Calculated properties

| crystal | symmetry | theory | result |
|---|---|---|---|
| AgBr7Rb2 | I4/mmm | LDA | unit-cell volume (20 atoms) 644.0 Å³ |
| IrMo | P4/mmm | SevenNet-l3i5 (machine-learned potential) | unit-cell volume (Z = 1) 30.23 Å³; volume per atom 15.12 Å³ |
| Hf8N12Pb6Sc7 | P-3m1 | r2SCAN | unit-cell volume 524.7 Å³; number of formula units Z 1 |
| AgCa5 | P4/mmm | PBEsol | unit-cell volume (6 atoms) 208.4 Å³ |
| Ga2O4Sn | Ama2 | r2SCAN | unit-cell volume 417.5 Å³; number of atoms in the cell 28; volume per atom 14.91 Å³ |
| CaRh | Pm-3m | r2SCAN+rVV10 | unit-cell volume (2 atoms) 38.36 Å³ |
| CsCl-type CaCd | - | LDA | unit-cell volume (Z = 1) 51.55 Å³ |
| BInN2 | I-42d | SevenNet-0+D3(BJ) (machine-learned potential) | unit-cell volume (16 atoms) 153.4 Å³ |
| AuGe2Rh | R-3m | r2SCAN | unit-cell volume (hexagonal axes) 207.5 Å³; number of atoms in the cell 12; volume per atom 17.29 Å³ |
| ordered Si0.5Ge2.5N4 | Pm | PBE | unit-cell volume 173.9 Å³; number of atoms in the cell 14; volume per atom 12.42 Å³ |
| Mg3HgO4 | P4/mmm | r2SCAN | unit-cell volume 88.61 Å³; number of formula units Z 1; volume per atom 11.08 Å³ |
| BS3Tl3 | C2/c | r2SCAN | unit-cell volume (28 atoms) 767.2 Å³ |
| ZnSi4C3N2 | I-4m2 | r2SCAN | unit-cell volume 205.6 Å³; number of atoms in the cell 20; volume per atom 10.28 Å³ |
| Ba2Ge | Pnma | PET-OMAD-S (machine-learned potential) | unit-cell volume 441.4 Å³; number of atoms in the cell 12 |
| Nb3Rh | Fm-3m | PBEsol | unit-cell volume (Z = 4) 261.3 Å³ |
| Bi3SbY4Zr4 | Amm2 | r2SCAN | unit-cell volume 630.5 Å³; number of formula units Z 2 |
| monoclinic ClKO3 | P21/m | HSE06 | unit-cell volume (Z = 2) 179.6 Å³ |
| phosphorus tetroxide (P4O8) | C2/c | r2SCAN+rVV10 | unit-cell volume (Z = 4) 631.2 Å³ |
| AlAuS2 | P2/c | r2SCAN | unit-cell volume (8 atoms) 150.4 Å³; volume per atom 18.80 Å³ |
| L21 AlRu2Ti | - | HSE06 | unit-cell volume (16 atoms) 218.8 Å³ |
| ZrAgSi2 | P4/nmm | PET-OMAD-S (machine-learned potential) | unit-cell volume (Z = 2) 132.0 Å³ |
| Ga2Ta3 | P4/mbm | PBEsol | unit-cell volume (Z = 2) 161.6 Å³ |
| hafnium silicate (HfSiO4) | F-43m | r2SCAN | unit-cell volume 547.9 Å³; number of atoms in the cell 24 |
| Cr8O21 | P1 | r2SCAN+U | unit-cell volume 462.5 Å³; number of formula units Z 1 |